Task: estimate the DFT-r2SCAN result for PrNdCu2O2S2 in P4mm.
Answer: electron density-of-states effective mass 0.40 m₀, electron effective density of states (Nc) at 300 K 6.3e+18 per cm³, CB1–CB2 separation 0.21 eV, mh* 1.3 m₀, hole density-of-states effective mass 2.8 m₀ and effective valence band density of states (300 K) 1.2e+20 per cm³

Q: What does r2SCAN with spin–orbit coupling give for CrCo2Ru in P4/mmm?
A: The orbital moment of Cr for c-axis magnetisation is -0.008 μ_B, the orbital moment of Co for c-axis magnetisation is 0.074 μ_B, the orbital magnetic moment of chromium with spins along the a axis is -0.003 μ_B and the orbital magnetic moment of cobalt with spins along the a axis is 0.076 μ_B.

Task: estimate the r2SCAN+rVV10 result for glassy SiAsSe (atomic ratio Si:As:Se = 45:25:30) (remark: a learned potential made the glass).
Answer: electronic dielectric constant 8.45 and static dielectric constant 10.4

Q: What does r2SCAN with spin–orbit coupling give for YFeIr in Imma?
A: The orbital magnetic moment of iron with spins along the a axis is 0.092 μ_B, the Fe orbital magnetic moment (spin quantization axis along b) is 0.087 μ_B and the Ir orbital magnetic moment (spin quantization axis along b) is 0.058 μ_B.

Task: estimate the r2SCAN, harmonic result for ZnSc4N3 in P63/mmc.
Answer: maximum phonon frequency (r2SCAN) 606 cm⁻¹, softest cell-doubling zone-boundary phonon in r2SCAN (imaginary frequencies given as negative) 22 cm⁻¹, ω_upper/ω_lower of the lowest phonon gap (r2SCAN, 1 if none) 1 and CV per unit volume at 298 K (r²SCAN, harmonic) 2.45 MJ/(m³·K)

Q: What does DFT-r2SCAN give for HoBi(AsO4)2 in I-4m2?
A: The mn* parallel to the (001) plane is 0.46 m₀ and the electron effective mass along c is 1.4 m₀.

Q: What does DFT-r2SCAN give for delafossite YbAgO2?
A: The enthalpy of formation is -2.24 eV per atom.

Q: What does DFT-r2SCAN give for YCuIn in P-62m?
A: The enthalpy of formation is -0.50 eV per atom.

Q: What does r2SCAN+rVV10 give for Li5Ga4 in P-3m1?
A: The modulus of rigidity (G) is 44 GPa and the Young's modulus E is 101 GPa.

Task: estimate the DFT-r2SCAN result for Mg4MnN4 in P-1.
Answer: hole mass 9° off [01−1] 0.64 m₀, hole mass 17° off [111] 4.5 m₀ and effective hole mass along a direction tilted 15° from the normal to the b–c plane 12 m₀

Q: What does DFT-HSE06 give for GeO in P21/c?
A: The theoretical bandgap energy is 2.26 eV.

Task: estimate the r2SCAN+U result for MnGeTeO6 in P312 (T = 600 K).
Answer: median speed of heat-carrying phonons along the lowest-κ direction 1.9 km s⁻¹ and median phonon lifetime (heat-carrying modes, minimum-κ direction) 5.3 ps